DFT results

We ran r²SCAN+rVV10 on cubic La6Bi2ON (space group Fm-3m) and found that its energy above the ground-state hull is 77 meV/atom, its cohesion energy is 5.27 eV/atom, its density of states at the Fermi level is 0.89 per eV per atom, its bare electronic specific heat coefficient γ is 21.0 mJ/(mol K²), its density is 8.17 g/cm3 and its E_form (SOC) is -1.441 eV/atom.
We ran r2SCAN on orthorhombic Y4Pd3Sn (space group Pmm2) and found that its energy above the ground-state hull is 47 meV/atom, its cohesion energy is 4.88 eV/atom, its density of states at the Fermi level is 0.75 per eV per atom, its bare electronic specific heat coefficient γ is 14.24 mJ/(mol K²), its density is 6.94 g/cm3 and its E_form (SOC) is -0.872 eV/atom.